We ran r²SCAN on PdPt9Zn2 (P4/mmm) and found that its optical absorption per unit volume of a small spherical particle in water between 400 and 700 nm is 15 μm²/μm³ and its optical absorption per unit volume of a small spherical particle in water between 700 and 1350 nm is 2.5 μm²/μm³. When the neutral point defect v<sub>S</sub> (site 1 of 2) in Hf<sub>3</sub>S<sub>5</sub>Te (P31m) (27-atom supercell) is calculated with optB88-vdW, the calculated max. energy gap near E<sub>F</sub> is 1.007 eV and the calculated E<sub>gap</sub> (HOMO-LUMO) is 0.000 eV. We ran r2SCAN shifted to the HSE06 gap on Cs<sub>3</sub>PuO<sub>4</sub>(OH)<sub>2</sub>·H<sub>2</sub>O (P2<sub>1</sub>/c) and found that its static index of refraction (electronic only) is 1.76, its high-frequency dielectric constant is 3.08, its index of refraction n for 589 nm light is 1.79, its optical anisotropy Δn in the long-wavelength limit is 0.111, its birefringence (λ = 589 nm) is 0.120 and its V-number is 28. We ran r²SCAN on CrPd<sub>14</sub>Ga (P4/mmm) and found that its Ga 4p PDOS per atom integrated over occupied states is 2.0 and its centroid of the occupied Ga 4p PDOS (E<sub>F</sub> = 0) is -3.94 eV. We ran SCAN on ZrTiCo2Si2 (Imma) (remark: doubtful: it includes the strain energy of another functional's geometry) and found that its heat of formation is -0.77 eV per atom. We ran r2SCAN+rVV10 on C<sub>25</sub>H<sub>34</sub>O<sub>3</sub> (P1) and found that its energy above hull (E<sub>hull</sub>) is 138 meV atom⁻¹, its atomization energy per atom is 4.69 eV per atom and its crystal density is 1.24 g/cm^3. When monoclinic C10H11CoNO8 (No. 4) is calculated with HSE, the calculated 1L band gap is 2.98 eV. When Ba<sub>2</sub>CaAu<sub>4</sub>Sn<sub>3</sub> (P-4m2) is calculated with r²SCAN, the shortest Au–Sn distance is 2.73 Å, the shortest Ca–Au distance is 2.92 Å and the shortest Ba–Au distance is 3.58 Å. When RhAsSe (P2<sub>1</sub>3) is calculated with r²SCAN, the elastic modulus c<sub>11</sub> is 305 GPa, the elastic modulus c<sub>12</sub> is 62.0 GPa and the elastic modulus c<sub>44</sub> is 76.7 GPa. When ScRh<sub>4</sub>CuIn<sub>2</sub> (P4/mmm) is calculated with r²SCAN, the imaginary dielectric function ε<sub>2</sub> (interband only) at 3 eV is 13 and the imaginary dielectric function ε<sub>2</sub> (interband only) at 5 eV is 8.7. When Fe<sub>2</sub>Co<sub>5</sub>Si (Pbam) is calculated with r²SCAN, the Fe 3d contribution to N(E<sub>F</sub>) in states per eV per Fe atom is 0.26, the Co 3d contribution to N(E<sub>F</sub>) in states per eV per Co atom is 0.59 and the Si 3p contribution to N(E<sub>F</sub>) in states per eV per Si atom is 0.23. We ran r2SCAN+U on ZnCoO<sub>3</sub> (C2/c) and found that its DOS effective mass m<sub>d</sub>* of the conduction band is 11 m0, its effective conduction band density of states (300 K) is 9.3e+20 cm^-3, its E(next same-spin CB) − E(lowest CB) is 0.05 eV, its hole effective mass is 5.0 m0, its m<sub>h</sub>* (DOS) is 8.4 m0 and its N<sub>V</sub> (300 K) is 6.1e+20 cm^-3. We ran SevenNet-0 (machine-learned potential) on Ir<sub>6</sub>PbGe<sub>5</sub> (R32) and found that its volume is 16.7 Å3/atom. When ordered Sc<sub>2</sub>S<sub>2</sub>Te<sub>0.5</sub>Se<sub>0.5</sub> (C2/m) is calculated with HISS+SOC, the calculated bandgap is 2.39 eV. When Li<sub>2</sub>BaAsP (I4mm) is calculated with r2SCAN shifted to the HSE06 gap, the static index of refraction (electronic only) is 2.99, the high-frequency dielectric constant is 8.97, the index of refraction n for 589 nm light is 3.54, the optical anisotropy Δn in the long-wavelength limit is 0.429, the birefringence (λ = 589 nm) is 1.125 and the photon energy hν at the 1 per micron onset of direct absorption is 1.43 eV. When Sb<sub>2</sub>Te<sub>5</sub> (C2/m) is calculated with HSE, the high-frequency dielectric constant is 15.1, the refraction index is 3.88, the optical birefringence is 1.635, the normal-incidence reflectance below the band gap is 0.349 and the electronic polarisability is 54.0 Å³ per formula unit. When ZrSi2C3 (P3m1) is calculated with GGA-PBEsol, the lowest Γ-point phonon frequency excluding acoustic modes (imaginary reported as negative) is -55.55 1/cm. We ran r²SCAN on Fe<sub>16</sub>SiC<sub>4</sub> (C2/m) and found that its plasma energy is 2.80 eV, its rms Fermi velocity ⟨v_F²⟩^(1/2) is 2.42 ×10⁵ m/s, its ρ<sub>0</sub> × λ is 17.8 ×10⁻¹⁶ Ω m², its ω<sub>p</sub>,min is 2.66 eV, its highest plasma frequency ω<sub>p</sub> in any direction is 2.99 eV and its ρ × λ (best axis) is 16.1 ×10⁻¹⁶ Ω m². When Fr3InP2 (Ibam) is calculated with r2SCAN+rVV10, the energy above hull (E<sub>hull</sub>) is 12 meV atom⁻¹, the crystal density is 5.97 g/cm^3 and the formation energy per atom including spin-orbit coupling is -0.473 eV per atom. We ran PBE0 on H<sub>i</sub>-Mg<sub>Hf</sub> in ferroelectric orthorhombic hafnium(IV) oxide (remark: the host may rearrange around Mg_Hf–H_i(+1)) and found that its (+/−) CTL above the VBM is 1.42 eV. We ran r2SCAN+rVV10 on Tl3CeAc2Te6 (C2/m) and found that its Ac-site V<sub>zz</sub> is 3.99 ×10²¹ V/m² and its asymmetry parameter η of the Ac EFG tensor is 0.16. We ran MACE-MPA-0 (machine-learned potential) on AgCuCdSiS4 (I-4) and found that its VRH shear modulus G is 19.77 GPa, its Young's modulus (Voigt–Reuss–Hill average) is 53.48 GPa, its elastic modulus C<sub>11</sub> is 83.92 GPa, its elastic modulus C<sub>12</sub> is 57.27 GPa, its elastic modulus C<sub>13</sub> is 50.19 GPa and its elastic modulus C<sub>33</sub> is 68.52 GPa. We ran r²SCAN on monoclinic dysprosium sesquioxide and found that its elastic modulus c<sub>11</sub> is 208 GPa, its elastic modulus c<sub>12</sub> is 137 GPa, its elastic modulus c<sub>13</sub> is 93.0 GPa, its elastic modulus c<sub>22</sub> is 286 GPa, its elastic modulus c<sub>23</sub> is 102 GPa and its elastic modulus c<sub>33</sub> is 318 GPa. We ran r²SCAN on Hf<sub>2</sub>TaVGe<sub>2</sub> (Immm) and found that its bare intraband plasma frequency ħω_p is 4.09 eV, its lowest unscreened intraband plasma energy over electric-field directions is 3.43 eV, its ħω of the lowest plasmon is 19.44 eV, its opaque-surface solar absorptance α<sub>sol</sub> is 44 %, its visible light transmittance of a 10 nm film is 22 % and its bandwidth of hyperbolic dispersion is 0.00 eV. We ran r²SCAN on ordered NiGa<sub>0.25</sub>Al<sub>0.75</sub> (P4/mmm) and found that its product of resistivity and electron mean free path along the least favourable axis is 8.17 ×10⁻¹⁶ Ω m². When a WTe<sub>2</sub>/PdS<sub>2</sub> van der Waals heterostructure is calculated with HSE06 with r2SCAN's spin-orbit shift, the calculated band gap of the bottom layer is 2.21 eV and the calculated band gap of the top layer is 1.14 eV. We ran r²SCAN on AcNiPuS<sub>4</sub> (P-1) and found that its energy above hull (E<sub>hull</sub>) is 70 meV atom⁻¹, its atomization energy per atom is 5.08 eV per atom, its crystal density is 6.99 g/cm^3 and its formation energy per atom including spin-orbit coupling is -1.751 eV per atom. When SrPaCl<sub>6</sub> (R-3) is calculated with r2SCAN+rVV10, the magnetisation μ<sub>0M</sub> is 0.048 T. When Tm<sub>5</sub>Re<sub>2</sub>O<sub>12</sub> (C2/m) is calculated with r²SCAN, the Re site magnetic moment without 4f moments is 0.23 Bohr magnetons. We ran r2SCAN+rVV10 on BaCuSnAs<sub>2</sub> (C2/m) and found that its Sn 5p PDOS per atom integrated over occupied states is 2.5, its As 4s PDOS per atom integrated over occupied states is 1.7, its centroid of the occupied As 4s PDOS (E<sub>F</sub> = 0) is -10.70 eV, its As 4p PDOS per atom integrated over occupied states is 4.1 and its centroid of the occupied As 4p PDOS (E<sub>F</sub> = 0) is -2.77 eV. When electron transport in CuC<sub>2</sub>NH<sub>2</sub>Br (P-1) is calculated with HSE06+SOC, the Seebeck coefficient S at T = 900 K and doping concentration 1e+18 cm⁻³ is -757 uV/K, the Seebeck coefficient S at T = 900 K and doping concentration 1e+19 cm⁻³ is -558 uV/K, the Seebeck coefficient S at T = 900 K and doping concentration 1e+20 cm⁻³ is -360 uV/K and the Seebeck coefficient S at T = 900 K and doping concentration 1e+21 cm⁻³ is -157 uV/K. When GaGeSb (P-3m1) is calculated with r2SCAN+rVV10, the elastic modulus c<sub>11</sub> is 108 GPa, the elastic modulus c<sub>12</sub> is 33.5 GPa, the elastic modulus c<sub>13</sub> is 29.2 GPa, the elastic modulus c<sub>33</sub> is 125 GPa, the elastic modulus c<sub>44</sub> is 33.6 GPa and the elastic modulus c<sub>14</sub> is -9.3 GPa.